Calculated properties

## C32H22CuN8O4S4 in P1
r²SCAN+rVV10 results
mean spins with what they induce (Cu): 1 μB

## BaPd2Ga2 in P21/c
DFT (r2SCAN) results
volume: 22.9 Å³ per atom